1. ZnIr4Fe2Sc(113) (space group P4/mmm, #123): r2SCAN specific surface energy 2.41 J/m²
2. Ge2TcO6(20-21) (space group P-31m, #162): r2SCAN specific surface energy 1.62 J/m²